First-principles data

monoclinic In$_5$MoZr$_6$ (P2/m, no. 10) by DFT (r2SCAN) → colour CIELAB (L*) 78, colour CIELAB (a*) -1, colour CIELAB (b*) 3, colour CIELAB (C*) 3
tetragonal Mn$_5$V$_4$Si (P4/mmm, no. 123) by DFT (r2SCAN) → colour CIELAB (L*) 75, colour CIELAB (a*) 2, colour CIELAB (b*) 0.00, colour CIELAB (C*) 2
tetragonal W$_5$Ge$_3$ (I4/mcm, no. 140), at 300 K by DFT (r2SCAN) → median free path (heat carriers) 23 nm, median speed (heat carriers) 2.3 km/s, median lifetime (heat carriers) 11 ps
tetragonal CrCu$_2$S$_4$ (I$\bar{4}$2m, no. 121) by r2SCAN+SOC (remark: The undoped crystal's own electrons and holes change the coefficient by 10 μV/K or more up to 10¹⁹ per cm³ at 600 K and up to 10²⁰ at 900 K, and the second set's often at heavier doping and lower temperature too. Those values hang on the gap, and on giving electrons and holes the same relaxation time. r2SCAN usually makes a gap too narrow. HSE06 gives these bands a gap of 1.15 eV) → undoped Seebeck coefficient (300 K) 335 μV/K, undoped Seebeck coefficient (600 K) 229 μV/K, undoped Seebeck coefficient (900 K) 188 μV/K
trigonal RhTiAs (P31m, no. 157) by DFT (r2SCAN) → density of states within about 0.4 eV of the Fermi level 0.667 states/eV per atom
monoclinic TlRbGeSe$_2$S (C2/m, no. 12) by r2SCAN+rVV10 → band centre from the valence band top (filled shells, Ge 4s) -9.62 eV, electrons per atom (filled shells, Ge 4p) 2.2, electrons per atom (filled shells, Se 4p) 4.6, band centre from the valence band top (filled shells, Se 4p) -1.62 eV, electrons per atom (filled shells, S 3p) 4.6, band centre from the valence band top (filled shells, S 3p) -2.76 eV
orthorhombic NiZnBr$_4$ (Cmcm, no. 63) by r2SCAN+rVV10 → volume 24.4 Å³ per atom
Sr3Al4Ge2 (P-62m) by DFT (r2SCAN) → interband ε2 (0.5 eV) 34, interband ε2 (0.75 eV) 29, interband ε2 (1 eV) 29, interband ε2 (1.25 eV) 39, interband ε2 (1.5 eV) 29, interband ε2 (2 eV) 23
rhombohedral SnHgNa$_2$Cl$_6$ (R3, no. 146) by r2SCAN+rVV10 → formation energy -1.44 eV per atom
Ta3Mn2 (R-3m) by DFT (r2SCAN) → density of states within about 0.2 eV of the Fermi level 0.489 states/eV per atom
La2Ag3In4Ga (P-4m2) by DFT (r2SCAN) → states at the Fermi level per eV per atom of its element (La 5d) 0.82, states at the Fermi level per eV per atom of its element (La 4f) 0.097, states at the Fermi level per eV per atom of its element (Ag 4d) 0.061, states at the Fermi level per eV per atom of its element (In 5s) 0.034, states at the Fermi level per eV per atom of its element (In 5p) 0.36, states at the Fermi level per eV per atom of its element (Ga 4s) 0.038
rhombohedral YLiSSe (R3m, no. 160) by DFT-PBEsol → elastic Debye temperature 321.3 K
Y3ZnN (Pm-3m), (210) surface, ending in half a plane of YZn over Y2N by DFT (r2SCAN) → tensile surface stress averaged over directions 1.3 N/m
tetragonal NpCdLi$_2$F$_8$ (I$\bar{4}$, no. 82) by DFT (r2SCAN) → energy above hull 8 meV/atom, cohesive energy 4.66 eV/atom, density 5.84 g/cm³, formation energy with spin-orbit coupling -3.355 eV/atom
orthorhombic Sn$_2$Ir$_2$Sc (Pmmn, no. 59) by DFT (r2SCAN) → interband ε2 (3 eV) 13, interband ε2 (5 eV) 12
Pb (111) on top of TiO2-terminated BaTiO$_3$ (001) (cubic perovskite type) by r2SCAN+rVV10 with HSE06 band edges → electron barrier 0.0196 eV
rhombohedral BaAl$_2$O$_7$B$_2$ (R32, no. 155) by r2SCAN+rVV10 → formation energy -3.08 eV per atom
La2ZnPtO6 (R-3) by DFT (r2SCAN) → shear modulus 57.8 GPa, Young's modulus 156 GPa, Poisson ratio 0.35, density 8.41 g/cm³, hydrostatic bulk modulus 168 GPa, universal anisotropy index 0.24
rhombohedral ordered Ga$_{0.75}$Al$_{0.25}$P (R3m, no. 160), -0.8% uniaxial strain along [0001] by DFT-PBEsol → energy relative to the unstrained cell 0.715 meV/atom, uniaxial stress, positive in tension -1.260 GPa
orthorhombic CoTiB (Cmcm, no. 63) by DFT-PBEsol → mean linear thermal expansion at 300 K in the full quasi-harmonic approximation by PBEsol 6.5 10⁻⁶/K, share of the positive part of the expansion at 300 K that modes with a negative Grüneisen parameter cancel, by PBEsol 1 %
rhombohedral ZnCu$_3$F$_7$ (R3m, no. 160) by hybrid DFT (HSE06) → calculated least direct gap 0.49 eV
tetragonal Ga$_3$Ti$_2$ (P4/m, no. 83), (110) slab, outermost layer a half layer of Ga, subsurface TiGa by DFT (r2SCAN) → work function 4.30 eV
K2AgNpO6 (I4/mmm) by DFT (r2SCAN) → electron density of states mass 5.0 m_e, effective density of conduction states at 300 K 2.8e+20 per cm³, distance to the next conduction band 0.08 eV, hole mass 1.9 m_e, hole density of states mass 4.8 m_e, effective density of valence states at 300 K 2.6e+20 per cm³
cubic Fe$_2$W (Fd$\bar{3}$m, no. 227) by DFT (r2SCAN) → permittivity at 633 nm (ε1) 10, permittivity at 633 nm (ε2) 31
monoclinic GaCu$_3$F$_8$ (P2$_1$, no. 4) by r2SCAN+U → other spins edge below the valence band top 0.97 eV, other spins edge above the conduction band bottom 1.72 eV
orthorhombic Rh$_5$RuFe$_2$ (Pbam, no. 55) by DFT (r2SCAN) → net magnetic moment 0.00 μB per atom
orthorhombic PtNiRuTa (Pmmm, no. 47) by DFT (r2SCAN) → density of states within about 0.2 eV of the Fermi level 0.758 states/eV per atom, mean Fermi velocity 2.831 10⁵ m/s
Rb3Tl3CoBr8 (R-3m) by r2SCAN+U+rVV10 → energy above hull 73 meV/atom, density 4.51 g/cm³, formation energy with spin-orbit coupling -1.222 eV/atom
Ca2CoZnN (P4/mmm) by DFT (r2SCAN) → formation energy -0.47 eV per atom
rhombohedral ordered GaAs$_{0.8}$Sb$_{0.2}$ (R3m, no. 160), at 6 GPa by GFN1-xTB (tight binding) → volume 23.0 Å³ per atom
Co3Ni12Ir (P4/mmm) by DFT (r2SCAN) → states at the Fermi level 1.08 per eV per atom
Hf4Co2In3Ga2 (P2/m) by DFT (r2SCAN) → density 10.66 g/cm³, energy above competing phases 33 meV/atom, cohesive energy 4.73 eV/atom, states at Fermi level 0.32 per eV per atom